Simulation summary

The (100) surface of LaNiC2 [Amm2] (ending in half a plane of La over NiC2) was studied in r2SCAN, where its electron work function equals 2.47 eV.
Na₄InIr₃S₈ [R3̄m] was studied in r2SCAN, where its formation energy equals -0.90 eV atom⁻¹.
Hf₄GeAs₃ [P3̄m1] was studied in r2SCAN, where its volume equals 19.9 Å^3/atom.
C3H6N10Te3 [P1] (at 2 GPa) was studied in HSE06+D3(BJ), where its volume equals 12.0 Å^3/atom.
K₂Cd₂SPo₂ [C2/m] was studied in PBEsol (remark: doubtful), where its static dielectric constant ε_0 equals 13.8.
Cu₃MgMn₄O₁₂ [Im3̄] was studied in r2SCAN+U, where its energy above hull (E_hull) equals 66 meV/atom and its calculated density equals 5.67 g/cm³.
half-Heusler HfIrBi [F-43m] was studied in r2SCAN, where its real part of the dielectric function at 633 nm equals 21 and its ε″(633 nm) equals 8.0.
Within r2SCAN+rVV10 with HSE06 band edges, I41/amd LuPO4(100) on R-3m NaLuS2(0001) is found to have a valence band offset (LuPO₄ relative to NaLuS₂) of -5.06 eV and a conduction band offset (LuPO₄ relative to NaLuS₂) of -0.0218 eV.
Within HSE06, Tl2Ac2US6 [C2/m] is found to have a theoretical direct gap E_g^dir of 2.62 eV.
Within HSE06, holes in SmOCl [P4/nmm] is found to have a maximum S²σ/τ at 300 K of 32 ×10¹⁰ W/(m K² s), a maximum S²σ/τ at 600 K of 64 ×10¹⁰ W/(m K² s) and a maximum S²σ/τ at 900 K of 79 ×10¹⁰ W/(m K² s).
Y₂MgIr₄Ga₃ [P4̄m2] was studied in r2SCAN, where its average net Bader charge per Y atom equals 1.86 e, its average net Bader charge per Mg atom equals 1.55 e, its average net Bader charge per Ir atom equals -1.58 e and its average net Bader charge per Ga atom equals 0.34 e.
Within r2SCAN+U shifted to the HSE06 gap, Fe₂ZrF₈ [C2/m] is found to have a long-wavelength refractive index of 1.55, an electronic part of the relative permittivity (ε_el) of 2.39, a refractive index at 589 nm of 1.56, an optical anisotropy Δn in the long-wavelength limit of 0.035, an optical anisotropy Δn (589 nm) of 0.041 and an Abbe no. of 50.
Within r2SCAN, Sc₂HfPt₉ [P4/mmm] is found to have an EFG tensor eigenvalue V_zz for Sc of 0.15 ×10²¹ V/m², an asymmetry parameter η of the Sc EFG tensor of 0.00, an absolute value of the nuclear quadrupole coupling constant of scandium of 0.794 MHz, a highest zero-field quadrupole resonance frequency of the Sc nuclei of 0.170 MHz and an asymmetry parameter η of the Hf EFG tensor of 0.00.
Within r2SCAN, Sc4Mg3Hf [P4/mmm] is found to have an unscreened Drude plasma energy of 3.12 eV, a lowest principal unscreened plasma frequency of 1.72 eV, a lowest-energy plasmon of 12.84 eV, a plasmonic figure of merit −ε′/ε″ at 633 nm of 0.41, a solar absorptance at zero transmittance of 40 % and a luminous transmittance of a 10 nm thick film of 32 %.
Within r2SCAN+rVV10 and r2SCAN, MgIn2Te4 [I-4] (remark: signs depend on the cell's orientation) is found to have a piezoelectric matrix element e14 (stress-charge form) of 0.14 C/m2, a piezoelectric matrix element e15 (stress-charge form) of 0.04 C/m2, a piezoelectric matrix element e31 (stress-charge form) of 0.02 C/m2 and a piezoelectric matrix element e36 (stress-charge form) of 0.15 C/m2.
amorphous 62Nb₂O₅·38Bi₂O₃ was studied in r2SCAN+rVV10 (remark: a learned potential made the glass), where its high-frequency dielectric constant equals 4.89 and its total static dielectric constant equals 34.6.